DFT results

## RbLaSe2 (R-3m)
r²SCAN+rVV10 results
cell volume V (hexagonal axes): 403.6 Å³
number of formula units Z: 3
volume per atom: 33.63 Å³

## Hf2GaAl3 (R-3m)
PET-MAD-S 1.6 (machine-learned potential) results
cell volume V (hexagonal axes): 301.8 Å³
number of formula units Z: 3

## ZrFeRhTl (F-43m)
PBEsol results
cell volume V: 256.8 Å³
number of atoms in the cell: 16

## Bi2Si3O9 (P6_3/m)
r²SCAN results
cell volume V: 385.8 Å³
number of atoms in the cell: 28
volume per atom: 13.78 Å³

## Nd2O3 (I4/mmm)
r²SCAN results
cell volume V (Z = 2): 162.3 Å³
volume per atom: 16.23 Å³

## AgMnBr4 (P2_1/c)
r²SCAN+rVV10 results
cell volume V: 315.7 Å³
number of formula units Z: 2

## Sc24In7SbS48 (R3)
r²SCANh results
cell volume V (hexagonal axes, 240 atoms): 5150 Å³
volume per atom: 21.46 Å³

## Mn2VCo6Ge3 (Immm)
SevenNet-0 (machine-learned potential) results
cell volume V (24 atoms): 285.1 Å³

## La2Ge2S3OCl2 (Pm)
PBEsol results
cell volume V: 281.7 Å³
number of formula units Z: 1

## Ti3TaNb2Ge4 (Amm2)
r²SCAN results
cell volume V: 325.4 Å³
number of atoms in the cell: 20
volume per atom: 16.27 Å³

## Cd5Se4Te (R3m)
Stillinger-Weber (force field) results
cell volume V (hexagonal axes): 865.8 Å³
number of formula units Z: 3
volume per atom: 28.86 Å³

## BeAg2PbTe4 (Ama2)
PBEsol results
cell volume V (Z = 4): 968.8 Å³

## CuGa3O5 (Pnma)
r²SCAN results
cell volume V: 390.2 Å³
number of formula units Z: 4

## AuVO2 (R-3m)
LDA results
remark: doubtful: it relaxed to a cell whose proportions differ from the given one's by over 8%
cell volume V (hexagonal axes): 146.1 Å³
number of atoms in the cell: 12

## TiAl (P4/mmm)
PET-OMAD-S (machine-learned potential) results
cell volume V: 97.50 Å³
number of formula units Z: 3

## ThFeAl (I41md)
r²SCAN results
cell volume V (Z = 4): 264.0 Å³
volume per atom: 22.00 Å³

## NaSeO4 (P-1)
HSE06 results
cell volume V (12 atoms): 175.4 Å³
volume per atom: 14.62 Å³

## Ta3Mo2Si2N8 (P63/mmc)
r²SCAN results
cell volume V: 317.7 Å³
number of atoms in the cell: 30

## L12 VPt3
HSE06 results
cell volume V: 59.45 Å³
number of atoms in the cell: 4

## Ca3Cu2Zn2Sb4 (P-3m1)
r²SCAN results
cell volume V: 267.3 Å³
number of atoms in the cell: 11
volume per atom: 24.30 Å³

## BaY (P-3m1)
LDA results
cell volume V (Z = 2): 152.3 Å³
volume per atom: 38.08 Å³

## CaCdO2 (P4/mmm)
PW91+U results
cell volume V: 59.74 Å³
number of formula units Z: 1
volume per atom: 14.94 Å³

## WGe2 (Fddd)
PBEsol results
cell volume V (24 atoms): 359.2 Å³

## TaWMo (I4mm)
PBEsol results
cell volume V: 96.64 Å³
number of formula units Z: 2